HSE06 with spin-orbit coupling where it matters, averaged at 300 K gives TlPbF<sub>3</sub> (Pnma, orthorhombic) (carriers: both) an average hole effective mass (HSE06) of 0.57 m_e.